According to r2SCAN, Ag$_5$GaSi$_2$O$_8$ (space group P-4) has a unit cell volume (16 atoms) of 217.8 Å³.

At the r2SCAN+rVV10 level, La$_3$Au$_3$Sb$_4$ (space group I-43d) shows a volume of the conventional unit cell (Z = 4) of 1048 Å³.

According to PBEsol, La$_5$YIn$_2$ (space group I4/mmm) has a cell volume (Z = 2) of 482.9 Å³ and a volume per atom of 30.18 Å³.

At the r2SCAN level, MgTaVO$_6$ (space group Cm) shows a cell volume V of 210.1 Å³, a number of formula units Z of 2 and a volume per atom of 11.67 Å³.

According to r2SCAN, Ti$_{12}$CrAl$_3$ (space group P-6m2) has a cell volume V (Z = 1) of 266.2 Å³.

According to HSE06, CaGe$_2$Al$_2$ (space group P4/nmm) has a unit cell volume of 212.0 Å³ and a number of atoms in the cell of 10.

According to PET-OMat-S (machine-learned potential), beryllium sulphide (space group Fm-3m) has a conventional cell volume of 99.81 Å³, a number of formula units Z of 4 and a volume per atom of 12.48 Å³.

According to PBE, MgZn$_5$O$_6$ (space group Cm) has a unit cell volume (Z = 2) of 296.8 Å³.

According to PET-OMAD-S (machine-learned potential), Ga$_7$N$_4$P$_3$ (space group R3m) has a volume of the unit cell (hexagonal axes, Z = 3) of 619.9 Å³.

At the Tersoff (force field) level, SiGe (space group Cm) shows a unit cell volume of 340.4 Å³ and a number of formula units Z of 8.

According to r2SCAN-L, A15 Mo$_3$Pt has a unit cell volume of 125.6 Å³, a number of atoms in the cell of 8 and a volume per atom of 15.70 Å³.

At the r2SCAN+rVV10 level, AuGaS$_2$ (space group R-3m) shows a volume of the unit cell (hexagonal axes) of 238.2 Å³ and a number of formula units Z of 3.

According to PBEsol, B2 RhHf has a unit-cell volume of 33.93 Å³ and a number of atoms in the cell of 2.

According to r2SCAN+rVV10, holmium oxysulfide (space group P-3m1) has a conventional cell volume of 79.80 Å³ and a number of formula units Z of 1.

At the r2SCAN+rVV10 level, ω-tungsten diboride shows a unit cell volume (Z = 4) of 109.2 Å³.

According to PBEsol, Mg$_4$HfZr$_3$Ni$_8$ (space group I4/mmm) has a unit cell volume of 471.8 Å³, a number of atoms in the cell of 32 and a volume per atom of 14.74 Å³.